Computed values

Formula	Symmetry	Case	Method	Remark	Defect formation energy [eV]
MnRu2As	P4/mmm	neutral H interstitial, 32-atom cell, from the pure elements	SevenNet-0 (machine-learned potential)	-	0.22
Rh6SrSiAs3	P-6m2, #187	neutral Vac_As defect, 33-atom cell, from the pure elements	PBEsol	-	2.88
V2Sr2O7	P-1, #2	neutral Va_O defect (site 1 of 7), 44-atom cell, from the pure elements	HSE06	-	3.43
Ir3Ti4	P-1, #2	neutral Vac_Ir defect (site 2 of 3), 28-atom cell, Ti-rich	HSE06	doubtful: it includes the strain energy of another functional's geometry	0.32
CrI3	P-31m, #162	neutral Vac_I defect, 24-atom cell, Cr-rich	MACE-MPA-0 (machine-learned potential)	doubtful: it includes the strain energy of another functional's geometry	0.59
SnZn2Mg3	P4/mmm, #123	neutral Vac_Zn defect, 54-atom cell, from the pure elements	optB88-vdW	doubtful: it includes the strain energy of another functional's geometry	0.30
InNi6Sb	P-6m2, #187	neutral In_Ni defect (site 2 of 2), 24-atom cell, from the pure elements	HSE06	doubtful: it includes the strain energy of another functional's geometry	0.69
VNb2Si2	P4/mbm, #127	neutral Va_Si defect, 30-atom cell, from the pure elements	r2SCAN	-	2.65
ScYN2	C2, #5	neutral Vac_N defect (site 1 of 3), 36-atom cell, from the pure elements	HSE06	doubtful: it includes the strain energy of another functional's geometry	3.57
Sn2OF2	C2/m	neutral O vacancy, 30-atom cell, from the pure elements	r2SCAN	doubtful: it includes the strain energy of another functional's geometry	4.12
BiRh2Ba3O9	P-3m1, #164	neutral Vac_O defect (next to 1 Rh), 30-atom cell, from the pure elements	HSE06	doubtful: it includes the strain energy of another functional's geometry	1.17
MnH2CPO6	C2/m, #12	neutral Vac_O defect, site 8j at 0.21 0.39 0.49, O-rich	r2SCAN+U	-	3.49
In4PSb3	R3m	neutral Sb interstitial, 32-atom cell, from the pure elements	r2SCAN+SOC	doubtful: it includes the strain energy of another functional's geometry	2.30
CuPt4Ca2Ge3	P-4m2, #115	neutral Vac_Pt defect (site 3 of 3), 30-atom cell, from the pure elements	BEEF-vdW	doubtful: it includes the strain energy of another functional's geometry	0.88
Al4CdP4Se	R3m, #160	neutral Al_i defect, 40-atom cell, from the pure elements	rev-vdW-DF2	doubtful: it includes the strain energy of another functional's geometry	3.23
BaMnAsF	P4/nmm	neutral Mn vacancy, Mn-rich	r2SCAN	-	2.57
W2BaTeO9	P21, #4	neutral Vac_W defect, site 2a at 0.28 0.52 0.26, W-rich	r2SCAN	-	12.35
InSbS	C2/m	neutral Sb vacancy, Sb-rich	r2SCAN+rVV10	-	1.52
Pd3PtFe4	Cmmm, #65	neutral Vac_Pt defect, 32-atom cell, from the pure elements	r2SCAN	doubtful: it includes the strain energy of another functional's geometry	2.45
CaGeO3 perovskite	Pnma, #62	neutral Vac_O defect, site 4c at 0.49 0.25 0.57, O-rich	r2SCAN	-	4.93
VCoPt14	P4/mmm	neutral Pt vacancy (site 4 of 5), 32-atom cell, from the pure elements	BEEF-vdW	doubtful: it includes the strain energy of another functional's geometry	0.75
AlNiFeTi	F-43m, #216	neutral Vac_Fe defect, 32-atom cell, from the pure elements	r2SCAN	doubtful	0.32
Bi2CdBa2	Cmc21, #36	neutral Vac_Cd defect, 30-atom cell, from the pure elements	PBEsol	-	1.64
Pd6Ga8Al	R-3	neutral Ga vacancy (6-fold site), 30-atom cell, from the pure elements	r2SCAN+SOC	doubtful: it includes the strain energy of another functional's geometry	1.19
SnRhAgS4	Imma, #74	neutral S_Rh defect, 28-atom cell, from the pure elements	r2SCAN	-	4.33
Mo2Ta2S7Te	P3m1, #156	neutral Vac_Mo defect (site 2 of 2), 36-atom cell, from the pure elements	r2SCAN+D3(BJ)	-	6.30
NiHfY	P4/nmm, #129	neutral Y_i defect, 24-atom cell, from the pure elements	SevenNet-l3i5 (machine-learned potential)	doubtful: it relaxed to a cell whose proportions differ from the given one's by over 8%	2.25
AlFeSi	I4mm, #107	neutral Fe_Si defect, 27-atom cell, from the pure elements	AM05	doubtful: it includes the strain energy of another functional's geometry	0.34
Ca3Al2N4	C2/c	neutral Ca vacancy, site 4e at 0 0.1 0.25, Ca-rich	r2SCAN	-	4.63
Ti4C3N	R-3m, #166	neutral Vac_N defect, N-rich	r2SCAN	-	2.73
tavorite-type CoLiSO4F	-	neutral Vac_F defect, 32-atom cell, from the pure elements	r2SCAN	-	5.62
Al4Au3MgSr2	P-4m2, #115	neutral Vac_Au defect (4-fold site), 30-atom cell, from the pure elements	r2SCAN	-	2.53